{"compound": "Ba₃Al₁₀GeO₂₀", "space_group": "C2/m, #12", "method": "r²SCAN", "computed lowest direct bandgap [eV]": 5.36}
{"compound": "CsNiAcF₆", "space_group": "Imma, #74", "method": "r2SCAN+U", "energy above the convex hull [meV per atom]": 87, "D_calc [g cm⁻³]": 5.42, "formation energy E_f calculated with spin–orbit coupling (SOC) [eV atom⁻¹]": -3.411}
{"compound": "Na₂LaBiS₄", "space_group": "P2/m, #10", "method": "PET-OMat-S (machine-learned potential)", "shear modulus (VRH average) [GPa]": 23.34, "Hill-averaged Young's modulus [GPa]": 58.28, "frequency of the highest optical mode at Γ in the computed cell [1/cm]": 257.8, "Poisson's ratio (Hill)": 0.249, "polycrystalline longitudinal sound velocity [km/s]": 4.022, "isotropic aggregate VS [km/s]": 2.326}
{"compound": "RbScO₂", "space_group": "R3̄m, #166", "system": "holes", "method": "r2SCAN + spin-orbit coupling", "(PF/τ)_max (300 K) [×10¹⁰ W/(m K² s)]": 43, "(PF/τ)_max (600 K) [×10¹⁰ W/(m K² s)]": 64, "(PF/τ)_max (900 K) [×10¹⁰ W/(m K² s)]": 73}
{"compound": "Co8Si", "space_group": "I4/mmm", "method": "r²SCAN", "volume scaling exponent of the magnetic moment": 0.53, "hydrostatic bulk modulus [GPa]": 196}
{"compound": "Sr2CaCu2", "space_group": "P4/mbm", "method": "r²SCAN", "C11 [GPa]": 41.6, "C12 [GPa]": 17.6, "C13 [GPa]": 22.2, "C33 [GPa]": 41.1, "C44 [GPa]": 19.1, "C66 [GPa]": 16.4}
{"compound": "Mn₃SnO₆", "space_group": "Pc, #7", "method": "r2SCAN+U", "computed lowest direct bandgap [eV]": 0.89, "computed Eg (with SOC) [eV]": 0.87}
{"compound": "InGaAs₂ (100) [P4̄m2] [zincblende (110)]/TiPtSn (100) [F4̄3m] heterojunction", "method": "r2SCAN+rVV10 with HSE06 band edges", "ΔEv (InGaAs₂ relative to TiPtSn) [eV]": 0.19, "ΔEc (InGaAs₂ relative to TiPtSn) [eV]": -0.46}